Simulation summary

Ca2CuNiN2 in Pmmm
functional: r²SCAN
ΔE_f: -0.7 eV/atom